Calculated properties

compound  symmetry  system  functional  result
Li  Im-3m  -2.25% biaxial strain in the (111) plane, other dimensions held  DFT-PBE  basal-plane ρλ 9.091 10⁻¹⁶ Ω m²; ρ$_0$ × λ (∥ c) 9.215 10⁻¹⁶ Ω m²
Ta$_2$Re$_3$  R$\bar{3}$m, No. 166  -  DFT-PBEsol  basal-plane ρλ 8.136 10⁻¹⁶ Ω m²; ρ$_0$ × λ (∥ c) 9.028 10⁻¹⁶ Ω m²; Hill-averaged Poisson ratio 0.293; isotropic aggregate V$_P$ 5.148 km s⁻¹; aggregate shear-wave velocity V$_S$ 2.787 km s⁻¹; Debye characteristic temperature from elastic data 370.0 K
B2 LuAu  -  biaxially strained by -1.5% in the (001) plane  DFT-r2SCAN  basal-plane ρλ 11.41 10⁻¹⁶ Ω m²; ρ$_0$ × λ (∥ c) 10.34 10⁻¹⁶ Ω m²; mean in-plane stress (negative in compression) -2.071 GPa
CoAgAl$_3$  P3m1, No. 156  -  DFT-r2SCAN  basal-plane ρλ 13.89 10⁻¹⁶ Ω m²; ρ$_0$ × λ (∥ c) 28.05 10⁻¹⁶ Ω m²; Hill-averaged Poisson ratio 0.246; isotropic aggregate V$_P$ 6.502 km s⁻¹; aggregate shear-wave velocity V$_S$ 3.774 km s⁻¹; Debye characteristic temperature from elastic data 503.2 K
tetragonal CsO$_2$  I4/mmm, No. 139  -  DFT-PBEsol  basal-plane ρλ 22.96 10⁻¹⁶ Ω m²; ρ$_0$ × λ (∥ c) 8.047 10⁻¹⁶ Ω m²
D022 TiAl3  I4/mmm  at 6 GPa  DFT-PBEsol  basal-plane ρλ 13.75 10⁻¹⁶ Ω m²; ρ$_0$ × λ (∥ c) 14.56 10⁻¹⁶ Ω m²
fcc La  -  biaxially strained by +1% in the (001) plane  DFT-r2SCAN  basal-plane ρλ 8.052 10⁻¹⁶ Ω m²; ρ$_0$ × λ (∥ c) 8.179 10⁻¹⁶ Ω m²; mean in-plane stress (negative in compression) 0.291 GPa
B2 YZn  Pm-3m  +2% biaxial strain in the (001) plane, other dimensions held  DFT-PBEsol  basal-plane ρλ 10.51 10⁻¹⁶ Ω m²; ρ$_0$ × λ (∥ c) 10.64 10⁻¹⁶ Ω m²; E(ε) − E(0) 7.767 meV/atom; mean in-plane stress (negative in compression) 2.753 GPa